Simulation summary

- VBSe<sub>3</sub> [R-3], 300 K: r2SCAN+rVV10 median mean free path (MFP) of heat-conducting phonons 39 nm, median v<sub>g</sub> (heat carriers) 2.6 km s⁻¹, median lifetime of heat-carrying phonons 12 ps
- Co<sub>3</sub>MnO<sub>8</sub> [R-3m], 600 K: r2SCAN+U+rVV10 median mean free path (MFP) of heat-conducting phonons 48 nm, median v<sub>g</sub> (heat carriers) 5.0 km s⁻¹, median lifetime of heat-carrying phonons 7.8 ps
- Se<sub>2</sub>S [C2], 600 K: r2SCAN+rVV10 median mean free path (MFP) of heat-conducting phonons 4.8 nm, median v<sub>g</sub> (heat carriers) 1.9 km s⁻¹, median lifetime of heat-carrying phonons 2.2 ps
- Ba<sub>2</sub>CrWO<sub>6</sub> [I4/mmm], 600 K: r2SCAN+U median mean free path (MFP) of heat-conducting phonons 7.6 nm, median v<sub>g</sub> (heat carriers) 2.8 km s⁻¹, median lifetime of heat-carrying phonons 3.0 ps
- half-Heusler LiGaSi, 600 K: DFT (r2SCAN) median mean free path (MFP) of heat-conducting phonons 32 nm, median v<sub>g</sub> (heat carriers) 3.3 km s⁻¹, median lifetime of heat-carrying phonons 6.8 ps
- Cu2ZnSiSeS3 [Cm], at 600 K: DFT (r2SCAN) median mean free path (MFP) of heat-conducting phonons 69 nm, median v<sub>g</sub> (heat carriers) 2.8 km s⁻¹, median lifetime of heat-carrying phonons 25 ps
- Sr<sub>3</sub>FeRhO<sub>6</sub> [R-3c], 600 K: r2SCAN+U median mean free path (MFP) of heat-conducting phonons 9.1 nm, median v<sub>g</sub> (heat carriers) 3.2 km s⁻¹, median lifetime of heat-carrying phonons 2.7 ps
- CdAl<sub>4</sub>O<sub>7</sub> [C2/c], 600 K: DFT (r2SCAN) median mean free path (MFP) of heat-conducting phonons 19 nm, median v<sub>g</sub> (heat carriers) 3.1 km s⁻¹, median lifetime of heat-carrying phonons 5.0 ps
- MgGe(BO3)2 [R-3], at 600 K: DFT (r2SCAN) median mean free path (MFP) of heat-conducting phonons 16 nm, median v<sub>g</sub> (heat carriers) 4.6 km s⁻¹, median lifetime of heat-carrying phonons 3.3 ps
- MgInGaSe<sub>4</sub> [I-4], 600 K: r2SCAN+rVV10 median mean free path (MFP) of heat-conducting phonons 39 nm, median v<sub>g</sub> (heat carriers) 1.9 km s⁻¹, median lifetime of heat-carrying phonons 17 ps
- Ca<sub>3</sub>AsCl<sub>3</sub> [Pm-3m], 300 K: r2SCAN+rVV10 median mean free path (MFP) of heat-conducting phonons 17 nm, median v<sub>g</sub> (heat carriers) 2.7 km s⁻¹, median lifetime of heat-carrying phonons 6.7 ps
- MgGeO<sub>3</sub> [P2<sub>1</sub>/m], 300 K: r2SCAN+rVV10 median mean free path (MFP) of heat-conducting phonons 33 nm, median v<sub>g</sub> (heat carriers) 3.7 km s⁻¹, median lifetime of heat-carrying phonons 7.9 ps
- SrMgSn(PO<sub>4</sub>)<sub>2</sub> [P-1], 300 K: DFT (r2SCAN) median mean free path (MFP) of heat-conducting phonons 13 nm, median v<sub>g</sub> (heat carriers) 2.2 km s⁻¹, median lifetime of heat-carrying phonons 5.1 ps
- Tb<sub>2</sub>O(SeO<sub>3</sub>)<sub>2</sub> [P4<sub>2</sub>/ncm], 600 K: DFT (r2SCAN) median mean free path (MFP) of heat-conducting phonons 11 nm, median v<sub>g</sub> (heat carriers) 2.6 km s⁻¹, median lifetime of heat-carrying phonons 4.3 ps
- RbCdCl<sub>3</sub> [Pnma], 300 K: r2SCAN+rVV10 median mean free path (MFP) of heat-conducting phonons 11 nm, median v<sub>g</sub> (heat carriers) 1.6 km s⁻¹, median lifetime of heat-carrying phonons 6.5 ps
- YCuS<sub>2</sub> [P2<sub>1</sub>2<sub>1</sub>2<sub>1</sub>], 300 K: DFT (r2SCAN) median mean free path (MFP) of heat-conducting phonons 15 nm, median v<sub>g</sub> (heat carriers) 2.5 km s⁻¹, median lifetime of heat-carrying phonons 5.3 ps
- monoclinic RbKAgF6 [Cm, No. 8], at 300 K: DFT (r2SCAN) median mean free path (MFP) of heat-conducting phonons 6.2 nm, median v<sub>g</sub> (heat carriers) 1.8 km s⁻¹, median lifetime of heat-carrying phonons 3.4 ps
- Cs<sub>8</sub>Ta<sub>6</sub>O<sub>19</sub> [I4/m], 300 K: DFT (r2SCAN) median mean free path (MFP) of heat-conducting phonons 7.5 nm, median v<sub>g</sub> (heat carriers) 1.3 km s⁻¹, median lifetime of heat-carrying phonons 6.4 ps
- RhBO<sub>3</sub> [R-3c], 600 K: DFT (r2SCAN) median mean free path (MFP) of heat-conducting phonons 67 nm, median v<sub>g</sub> (heat carriers) 4.5 km s⁻¹, median lifetime of heat-carrying phonons 13 ps
- YBi2O4Br [P4/mmm], at 300 K: DFT (r2SCAN) median mean free path (MFP) of heat-conducting phonons 34 nm, median v<sub>g</sub> (heat carriers) 2.2 km s⁻¹, median lifetime of heat-carrying phonons 16 ps
- LaAs2 [P21/c], at 600 K: r2SCAN+rVV10 median mean free path (MFP) of heat-conducting phonons 18 nm, median v<sub>g</sub> (heat carriers) 2.2 km s⁻¹, median lifetime of heat-carrying phonons 7.5 ps
- AuS [C2/m], 600 K: r2SCAN+rVV10 median mean free path (MFP) of heat-conducting phonons 22 nm, median v<sub>g</sub> (heat carriers) 1.7 km s⁻¹, median lifetime of heat-carrying phonons 12 ps
- ordered GaAs<sub>0.75</sub>P<sub>0.25</sub> [P-43m], 600 K: DFT (r2SCAN) median mean free path (MFP) of heat-conducting phonons 150 nm, median v<sub>g</sub> (heat carriers) 2.8 km s⁻¹, median lifetime of heat-carrying phonons 48 ps
- ScSbS<sub>3</sub> [P2<sub>1</sub>/m], 600 K: r2SCAN+rVV10 median mean free path (MFP) of heat-conducting phonons 30 nm, median v<sub>g</sub> (heat carriers) 2.4 km s⁻¹, median lifetime of heat-carrying phonons 12 ps